Computed values

Calculations on YCo4Sn4Ge2 (I-42m) with DFT (r2SCAN) yield an Y 4d orbital occupancy per atom of 2.2, an Y 4d-band center vs. EF (occupied states) of -3.23 eV, a Co 3d orbital occupancy per atom of 8.1, a Co 3d-band center vs. EF (occupied states) of -1.96 eV, a Sn 5s orbital occupancy per atom of 1.4 and a Sn 5s-band center vs. EF (occupied states) of -7.92 eV.
Calculations on Sr2GaTiO6 (Fm-3m) with DFT (r2SCAN) yield an O 2p orbital occupancy per atom of 5.0 and an O 2p-band center vs. EF (occupied states) of -1.95 eV.